Calculated properties

cubic Co2O3 (space group #206)
functional: LAK
remark: doubtful: it includes the strain energy of another functional's geometry
ΔHf: -1.4 eV/atom

RuIn3 (space group P42/mnm)
functional: Hartree-Fock
computed smallest direct gap: 5.084 eV

tetragonal Y2NiAg (space group #123)
functional: r2SCAN
average Bader volume of Y: 16.5 Å3
average Bader volume of Ni: 24.4 Å3
average Bader volume of Ag: 28.4 Å3

orthorhombic Sn2Te3 (space group #62), (102) facet, Te-terminated, with Sn beneath
functional: r2SCAN+rVV10
work function Φ: 4.8 eV

rhombohedral CaMg2Ag2Sn2 (space group #166)
functional: r2SCAN
R(450 nm): 53 %
R(550 nm): 47 %
R(633 nm): 51 %
R(650 nm): 50 %

triclinic C11H9BrCl2O2 (space group #2)
functional: r2SCAN+rVV10
mh* at 13° from [11−1]: 4.3 m₀
mh at 23° to the (100) plane normal: 11 m₀
mh* at 15° from [011]: 22 m₀

orthorhombic SrZn2 (space group #74)
functional: r2SCAN
CIELAB lightness L*: 84
a* value: -1
CIELAB b*: 1
CIELAB chroma C*: 1

tetragonal TiPd4Zn3 (space group #139)
functional: r2SCAN
average Bader volume of Ti: 9.5 Å3
average Bader volume of Pd: 17.3 Å3
average Bader volume of Zn: 11.8 Å3